| formula | space group | method | electron population outside the atomic regions per formula unit |
|---|---|---|---|
| Co$_{2}$Y$_{13}$ | #2 | r2SCAN | 0.74 |
| As$_{11}$Ba$_{20}$ | #2 | r²SCAN+rVV10 | 0.33 |
| Ca$_{5}$SbSi$_{2}$ | #140 | r2SCAN | 0.33 |
| AuCa$_{5}$Cu$_{2}$ | #140 | r2SCAN | 0.06 |
| BeTa | #63 | r2SCAN | 0.68 |
| Ba6Ag2S | P21/c | r2SCAN | 0.21 |
| Y12Co6Pt | Im-3 | r2SCAN | 1.42 |
| Sc3Cu2 | P4/mmm | r2SCAN | 0.16 |